{"compound": "Cu5Mn2O10", "space_group": "P-1", "method": "r²SCAN+U", "ΔE_hull [meV/atom]": 162, "theoretical density [g/cc]": 4.94}
{"compound": "CuAlGeTe4", "space_group": "I-4", "method": "r²SCAN+rVV10", "ΔE_hull [meV/atom]": 0.0, "energy of cohesion [eV atom⁻¹]": 3.39, "theoretical density [g/cc]": 5.49, "SOC-corrected formation energy [eV atom⁻¹]": -0.245}
{"compound": "C4H5N3BrCl", "space_group": "P-1", "method": "r²SCAN+rVV10", "ΔE_hull [meV/atom]": 197, "energy of cohesion [eV atom⁻¹]": 4.44, "theoretical density [g/cc]": 2.15}
{"compound": "InCl (indium(I) chloride)", "space_group": "Cmcm", "experimental value": "density = 4.18 g/cm³ (red form); InCl (P213): cohesive energy = 2.95 eV per atom", "method": "r²SCAN+rVV10", "ΔE_hull [meV/atom]": 7, "energy of cohesion [eV atom⁻¹]": 2.98, "theoretical density [g/cc]": 4.44}
{"compound": "HgBeO2", "space_group": "I-42d", "method": "r2SCAN", "ΔE_hull [meV/atom]": 148, "energy of cohesion [eV atom⁻¹]": 4.03, "theoretical density [g/cc]": 9.28, "SOC-corrected formation energy [eV atom⁻¹]": -1.541}
{"compound": "Rb3PbMn2F9", "space_group": "P-3m1", "method": "r²SCAN+U", "ΔE_hull [meV/atom]": 25, "theoretical density [g/cc]": 4.78, "SOC-corrected formation energy [eV atom⁻¹]": -2.885}
{"compound": "Ba2SrAl2As4", "space_group": "C2/m", "method": "r²SCAN+rVV10", "ΔE_hull [meV/atom]": 25, "energy of cohesion [eV atom⁻¹]": 4.06, "theoretical density [g/cc]": 4.73}
{"compound": "Ba3NbV2O9", "space_group": "Cm", "method": "r²SCAN+U", "ΔE_hull [meV/atom]": 19, "theoretical density [g/cc]": 6.40}
{"compound": "NaHgPO4", "space_group": "Cmcm", "method": "r2SCAN", "ΔE_hull [meV/atom]": 0.0, "energy of cohesion [eV atom⁻¹]": 4.22, "theoretical density [g/cc]": 5.95, "SOC-corrected formation energy [eV atom⁻¹]": -1.891}
{"compound": "Sr2Cu2S3", "space_group": "C2/m", "method": "r2SCAN", "ΔE_hull [meV/atom]": 64, "energy of cohesion [eV atom⁻¹]": 4.33, "theoretical density [g/cc]": 4.21}
{"compound": "K3LuSb2", "space_group": "Ibam", "method": "r²SCAN+rVV10", "ΔE_hull [meV/atom]": 1, "energy of cohesion [eV atom⁻¹]": 2.93, "theoretical density [g/cc]": 3.66, "SOC-corrected formation energy [eV atom⁻¹]": -0.774}
{"compound": "ZnSeO3·H2O", "space_group": "P21/c", "experimental value": "density = 3.886 g/cm³ (monoclinic, calculated from lattice parameters, X-ray density)", "method": "r²SCAN+rVV10", "ΔE_hull [meV/atom]": 4, "energy of cohesion [eV atom⁻¹]": 3.73, "theoretical density [g/cc]": 4.06}
{"compound": "Sr2CdTeO6", "space_group": "P21/c", "method": "r2SCAN", "ΔE_hull [meV/atom]": 0.0, "energy of cohesion [eV atom⁻¹]": 4.57, "theoretical density [g/cc]": 6.16, "SOC-corrected formation energy [eV atom⁻¹]": -2.167}
{"compound": "Ba2GdCu5S6", "space_group": "C2/m", "method": "r2SCAN", "ΔE_hull [meV/atom]": 3, "energy of cohesion [eV atom⁻¹]": 4.53, "theoretical density [g/cc]": 5.51}
{"compound": "NaFe(SO4)F·2H2O", "space_group": "P21/m", "method": "r²SCAN+U", "ΔE_hull [meV/atom]": 0.0, "theoretical density [g/cc]": 2.73}
{"compound": "CaMgPuO6", "space_group": "P-31c", "method": "r2SCAN", "ΔE_hull [meV/atom]": 163, "energy of cohesion [eV atom⁻¹]": 5.17, "theoretical density [g/cc]": 5.54, "SOC-corrected formation energy [eV atom⁻¹]": -2.580}